Simulation summary

At the BLYP+D3(BJ) level, Rb2NaP (space group P63/mmc) shows a shear modulus (Hill average) of 11.21 GPa, a Young's modulus (Hill average) of 27.84 GPa, an elastic constant C11 of 35.61 GPa, an elastic constant C12 of 12.06 GPa and an elastic constant C13 of 10.37 GPa. At the rVV10 level, Pt₂Te₂Cl₃F (space group P1, triclinic) shows a shear modulus (Hill average) of 13.98 GPa, a Young's modulus (Hill average) of 35.62 GPa, a highest zone-centre vibration of the computed cell of 318.2 cm⁻¹ and a Poisson's ratio (Hill average) of 0.274.